DFT results

CaMgBr4 (#10) | r2SCAN + spin-orbit coupling | spin splitting ΔEVB: 0.00 meV | VB spin-splitting coefficient α: 0.00 eV Å | SOC-induced conduction-band spin splitting: 0.00 meV | coefficient α of the linear-in-k spin splitting in the conduction band: 0.00 eV Å